Calculated properties

| Compound | Symmetry | Functional | Remark | Result |
|---|---|---|---|---|
| Ta (111)–1L-α-In2Se3 (tetrahedral In down) interface | - | r2SCAN+rVV10 | the sheet didn't stay whole | unrelaxed work of separation 6.004 J/m²; spacing 0.923 Å; work function of the contact 3.867 eV; change of vacuum level on adding the sheet 0.818 eV |
| monoclinic BiRh3O6 | C2/m | r2SCAN | - | shear modulus 54 GPa; Young's modulus 142 GPa |
| hexagonal Sc3Rh3GeAs2 | P-62m | r2SCAN | - | shear modulus 65.3 GPa; Young's modulus 172 GPa; Poisson ratio 0.32; density 7.53 g/cm³; hydrostatic bulk modulus 158 GPa; universal anisotropy index 0.24 |
| orthorhombic ZrTi4In | Cmmm | r2SCAN | - | quadrupole coupling size (In) 144 MHz; highest NQR line (In) 24.1 MHz |